Simulation summary

TlNb$_2$Ta$_{13}$ (P4/nmm) by DFT (r2SCAN) => density 15.30 g/cm³, energy above competing phases 48 meV/atom, cohesive energy 7.36 eV/atom, states at Fermi level 1.15 per eV per atom
Mn$_2$SiO$_3$(OH)$_2$·H$_2$O (Pca2$_1$) by r2SCAN+U+rVV10 => density 3.27 g/cm³, energy above competing phases -11 meV/atom; vs experiment: density = 3.202 g/cm³ (nchwaningite, calculated from X-ray cell)
Ag$_5$Nb$_3$ (P4/nmm) by DFT (r2SCAN) => density 9.63 g/cm³, energy above competing phases 29 meV/atom, cohesive energy 4.18 eV/atom, states at Fermi level 0.67 per eV per atom
melt-quenched amorphous Ge$_{21}$As$_{29}$Se$_{50}$ by r2SCAN+rVV10 (remark: a learned potential made the glass) => density 4.394 g/cm³, Young's modulus 18.654 GPa, mean coordination 2.707, mean bond length 2.424 Å, formation energy -0.093 eV/atom